Calculated properties

compound & space group & case & functional & remark & result \\
\hline
Cd2 Hg1 S4 Zn1 & Pm & substitutional Cu impurity at the Hg site (CuHg), 1 out of 4 & DD-r2SCANH & - & calculated energy gap between occupied and unoccupied states 1.024 eV; net spin magnetic moment per cell 1 Bohr magnetons; maximum atom-resolved spin moment 0.533 Bohr magnetons \\
Ge1 S3 Se3 Sn2 & P3m1 & substitutional Cl impurity at the Se site (ClSe) (site 2 of 3), 1 out of 12 & SCAN+rVV10 & doubtful: the cell isn't fully relaxed & calculated energy gap between occupied and unoccupied states 0.000 eV \\
15R-silicon carbide & R3m & substitutional Ru impurity at the Si site (RuSi) (site 2 of 5), 1 out of 20 & DFT (LDA) & - & calculated energy gap between occupied and unoccupied states 0.276 eV \\
Nb1 Ni3 Se4 & P-43m & - & DFT (r2SCAN) & - & calculated energy gap between occupied and unoccupied states 0.000 eV \\
β-magnesium molybdate & - & substitutional Cr impurity at the Mg site (CrMg) (site 1 of 2), 1 out of 4 & hybrid DFT (HSE06) & - & calculated energy gap between occupied and unoccupied states 1.956 eV; net spin magnetic moment per cell 4 Bohr magnetons; maximum atom-resolved spin moment 3.299 Bohr magnetons \\
Ge3 S2 Se1 & P21/m & substitutional P impurity at the S site (PS) (site 1 of 2), 25% P doping & hybrid DFT (HSE06) & - & calculated energy gap between occupied and unoccupied states 0.000 eV \\
Al3 Ga1 In2 N6 & R3 & neutral In vacancy (VIn) (site 1 of 2), 48 atoms per supercell & HISS & - & calculated energy gap between occupied and unoccupied states 1.171 eV; net spin magnetic moment per cell 3 Bohr magnetons; maximum atom-resolved spin moment 0.625 Bohr magnetons \\
HfZr3S6Se2 & Cm & Bi substituting for Se (site 1 of 2), 25% Bi & DFT-PBEsol & - & calculated energy gap between occupied and unoccupied states 0.000 eV \\
Ga2 In4 S1 Se5 & P3m1 & neutral Ga-on-In antisite (GaIn) (site 1 of 4), 36 atoms per supercell & rVV10 & - & calculated energy gap between occupied and unoccupied states 0.016 eV \\
lead monoxide & I4/m & substitutional Cu impurity at the Pb site (CuPb), 1 out of 12 & RS-DDH & - & calculated energy gap between occupied and unoccupied states 2.298 eV; net spin magnetic moment per cell 1 Bohr magnetons; maximum atom-resolved spin moment 0.693 Bohr magnetons \\
C1 Ge5 Si6 & C222 & neutral Ge vacancy (VGe) (site 2 of 3), 24 atoms per supercell & hybrid DFT (HSE06) & - & calculated energy gap between occupied and unoccupied states 0.000 eV \\
F3 K3 O3 W1 & R3 & substitutional N impurity at the O site (NO), 1 out of 9 & RS-DDH & - & calculated energy gap between occupied and unoccupied states 4.452 eV; net spin magnetic moment per cell 1 Bohr magnetons; maximum atom-resolved spin moment 0.639 Bohr magnetons \\
In3AlAs4 & Pm & neutral As-on-Al antisite (site 2 of 2), 32-atom cell & TASK & - & calculated energy gap between occupied and unoccupied states 0.000 eV \\
diamond-cubic germanium & - & substitutional Li atom (LiGe), 6.25% Li doping & hybrid DFT (HSE06) & - & calculated energy gap between occupied and unoccupied states 0.000 eV \\
O6 Ta2 V1 & P42/mnm & substitutional W impurity at the Ta site (W_Ta), 1 out of 8 & r2SCAN+rVV10 & not the ground state & calculated energy gap between occupied and unoccupied states 0.000 eV \\
TiS2 & I41/amd & Ag substituting for Ti, 1 in 8 & DFT (r2SCAN) & - & calculated energy gap between occupied and unoccupied states 0.000 eV \\
Hg1 Se2 Te2 Zn3 & P3m1 & substitutional Bi impurity at the Se site (BiSe) (next to 4 Zn), 1 out of 8 & DFT-PBEsol & - & calculated energy gap between occupied and unoccupied states 0.000 eV \\
Ge5 Se3 Sn3 Te5 & Pm & neutral Te vacancy (VTe) (site 5 of 5), 32 atoms per supercell & optB88-vdW & - & calculated energy gap between occupied and unoccupied states 0.000 eV \\
Au1 Na2 Sn3 & P63/mmc & - & hybrid DFT (HSE06) & - & calculated energy gap between occupied and unoccupied states 0.000 eV \\
In7 P5 Sb2 & R3m & neutral P vacancy (VP) (site 4 of 5), 42 atoms per supercell & r2SCAN+D3(BJ) & - & calculated energy gap between occupied and unoccupied states 0.000 eV \\
C40 CrSi2 & P6222 & Lu substituting for Cr, 1 in 9 & DFT (LDA) & - & calculated energy gap between occupied and unoccupied states 0.000 eV \\